Calculated properties

With DFT (r2SCAN), we obtain for CoCu8 (I4/mmm) a shear elastic modulus of 61 GPa and a modulus of elasticity of 163 GPa. With MS0, we obtain for Ba5RhAu2 (Pbam) (remark: doubtful: it includes the strain energy of another functional's geometry) a formation energy of -0.46 eV per atom. Calculations on MgTi2(PO4)3(11-26) (R-3c) (top layer O (out of 4 O), then 2 O, O (out of P2O), 2 Ti, PO3, a half layer of Mg, 2 P (out of P2O), 3 O (out of 4 O) and O) with DFT (r2SCAN) yield an E_vac − EF of 4.81 eV. Calculations on MnFe3Sb2(PO4)6 (P1) with r²SCAN+U yield an elastic modulus c11 of 107 GPa, an elastic modulus c12 of 15.9 GPa, an elastic modulus c13 of 43.3 GPa, an elastic modulus c22 of 85.3 GPa, an elastic modulus c23 of 44.2 GPa and an elastic modulus c33 of 95.7 GPa. Calculations on HfIrGe (P-6m2) with mBEEF yield an electronic DOS in a window of about ±0.2 eV centered on the Fermi energy of 0.618 states/eV per atom and a mean Fermi velocity ⟨vF⟩ of 4.469 10⁵ m/s. Calculations on Cs2KLaF6 (P21/c) with DFT (r2SCAN) yield a 5p-projected electron count per Cs site in the occupied bands of 5.9, a Cs 5p-band center vs. VBM (occupied states) of -4.67 eV, a 3p-projected electron count per K site in the occupied bands of 6.0, a K 3p-band center vs. VBM (occupied states) of -9.02 eV, a 5d-projected electron count per La site in the occupied bands of 1.0 and a La 5d-band center vs. VBM (occupied states) of -1.16 eV. Calculations on BaSr11Al4O16F4 (P422) with DFT (r2SCAN) yield a Pugh's ratio B/G of 1.63, a longitudinal speed of sound of 6.05 km/s, a S-wave velocity VS of 3.52 km/s, a mean acoustic wave velocity of 3.90 km/s, a ΘD of 478 K and a κL,min of 1.2 W m-1 K-1. With r²SCAN+rVV10, we obtain for Rb2Ag2NpTe4 (C2/m) an energy above the convex hull of 0.0 meV per atom, a crystal binding energy relative to isolated atoms of 3.49 eV per atom, a D_calc of 6.34 g/cm3 and an energy of formation including the spin-orbit interaction of -0.931 eV per atom. With DFT (r2SCAN), we obtain for ScRhF6 (R-3) (at 600 K) a cubic force at classical thermal amplitudes (% of harmonic) of 25, a four-phonon percentage of the total scattering rate of heat-carrying phonons of 17 and a coherences' conductivity κC as a percentage of total lattice thermal conductivity of 14. Calculations on BeAg2GeSe4 (I-4) with DFT (r2SCAN) yield a lowest ω_opt(Γ) (< 0 if imaginary) of 26.24 cm⁻¹. With DFT (r2SCAN), we obtain for NbVPt6 (P4/mmm) an ε2^inter(0.5 eV) of 46, an ε2^inter(0.75 eV) of 47, an ε2^inter(1 eV) of 45, an ε2^inter(1.25 eV) of 40, an ε2^inter(1.5 eV) of 30 and an ε2^inter(2 eV) of 38. With r²SCAN with spin-orbit coupling, we obtain for SrBiO3 (R3) (temperature: 900, doping: 19) a conductivity mass of electrons (n = 10¹⁹ cm⁻³, T = 900 K) of 10.05 m_0, an n-type PF_max (900 K, τ = 10 fs) of 9.7 μW/(cm K²), a doping-optimised n-type power factor along the most favourable axis at 900 K for a 10 fs scattering time of 10.4 μW/(cm K²), a hole inertial (conductivity) effective mass at 900 K for p = 10¹⁹ cm⁻³ of 18.23 m_0, a power factor S²σ at optimal hole doping at 900 K for a relaxation time of 10 fs of 9.9 μW/(cm K²) and a maximum p-type power factor along the best axis at 900 K (τ = 10 fs) of 12.2 μW/(cm K²). With r²SCAN+rVV10, we obtain for Cs3Mg2SnCl9 (P-3m1) a formation energy of -2.12 eV per atom. Calculations on CaSnAs2(10-17) (R-3m) with DFT (r2SCAN) yield a r2SCAN molecular adsorption energy of H2O of -0.88 eV. Calculations on CsLiZnTe2 (I-4m2) with DFT (r2SCAN) yield a lowest ω_opt(Γ) (< 0 if imaginary) of 53.48 cm⁻¹. With r²SCAN with HSE06 band edges, we obtain for a vacancy on the Zn sublattice (VZn) in defect spinel Zn2Ti3O8 (remark: further charges may be stable) an E_ZPL (electron capture, initial charge +2) of 2.72 eV.